First-principles data

| Crystal | Symmetry | Theory | Unit cell volume [Å³] | Number of atoms in the cell | Volume per atom [Å³] |
|---|---|---|---|---|---|
| Ba₃Mg₂Zn | P4/mmm | r2SCAN+D4 | 232.0 | 6 | 38.67 |